Computed values

GaSiSe (R-3m), at 300 K | r²SCAN+rVV10 | cubic-to-harmonic force ratio in percent at classical thermal displacements 16 | percent of heat-carrying phonon scattering due to four-phonon processes 10 | off-diagonal contribution to lattice thermal conductivity in percent 0.00
garnet-type Ca3Zn3Te2O12 | r²SCAN | high-frequency edge of the phonon DOS 757 1/cm | average phonon frequency ⟨ω⟩ 360 1/cm | Θ_D from the first moment of the phonon DOS 690 K | width of the widest forbidden frequency range between phonon bands 39 1/cm | ZPE 66.9 meV/atom | isochoric specific heat capacity (298 K) 0.499 kJ/(kg K)
KLiCdH4 (P6_3) | r²SCAN | n-type DOS effective mass 4.9 m_e | effective DOS N_c (T = 300 K) 2.7e+20 cm^-3 | CB1–CB2 separation 0.42 eV | effective hole mass 2.1 m_e | hole DOS mass m_dh 4.5 m_e | effective density of states for holes at T = 300 K 2.4e+20 cm^-3
bismuthyl nitrate (BiO(NO3)) (Pcca) | r²SCAN shifted to the HSE06 gap+SOC | refractive index n along [100] at λ = 589 nm 2.21 | refractive index at 589 nm for light polarized along b 2.32 | index of refraction for c-polarized light (589 nm) 2.21